## monoclinic Rb₂Pt₄SeS₅ (Cm)
r2SCAN meta-GGA results
volume of the unit cell: 596.8 Å³
number of formula units Z: 2
volume per atom: 24.87 Å³